{"compound": "GeNTe", "space_group": "C2/m, No. 12", "method": "r2SCAN+rVV10", "bulk over shear modulus": 1.44, "longitudinal sound speed [km/s]": 2.72, "transverse sound speed [km/s]": 1.63, "mean sound speed [km/s]": 1.81, "Debye temperature [K]": 179, "minimum lattice thermal conductivity [W/(m K)]": 0.37}
{"compound": "Ga2AlP3", "space_group": "P3m1", "method": "GLLB-SC", "theoretical band gap [eV]": 2.65}
{"compound": "Ag2BeSiSe4", "space_group": "I-4", "system": "P on Si's site", "method": "r2SCAN with HSE06 band edges", "zero phonon line (hole capture at charge 0) [eV]": 1.47, "relaxation energy (hole capture at charge 0) [eV]": 0.38, "mean phonon energy (hole capture at charge 0) [meV]": 27, "lower bound on the Huang Rhys factor (hole capture at charge 0)": 13.8, "classical barrier to nonradiative capture (hole capture at charge 0) [eV]": 0.78, "emission peak if radiative (hole capture at charge 0) [eV]": 1.09}
{"compound": "La4BiTe2S", "space_group": "P2/m", "method": "r2SCAN+rVV10", "permittivity at 633 nm (ε1)": 4.6, "permittivity at 633 nm (ε2)": 4.4}
{"compound": "Ia-3 Lu2O3 (100)/R-3 ZnPdF6 (01-12)", "method": "r2SCAN+rVV10", "work of separation [J/m²]": 1.88, "shortest distance across [Å]": 1.85, "interface dipole [eV]": -3.04}
{"compound": "Ag5Ni2La4", "space_group": "P2/m, No. 10", "method": "r²SCAN", "interband ε2 (3 eV)": 8.9, "interband ε2 (5 eV)": 4.5}
{"compound": "LuSc3C3", "space_group": "R3c", "method": "HSE06, on PBEsol's cells", "HSE06 gap's slope with the logarithm of the volume [eV]": 3.92, "HSE06 gap's slope with pressure [meV per GPa]": -33.6}
{"compound": "SnGeTe2", "space_group": "R3m, No. 160", "system": "In on the Sn site", "method": "HSE06", "transition level above valence band (0/-1) [eV]": 0.00, "transition level below conduction band (0/-1) [eV]": 0.28}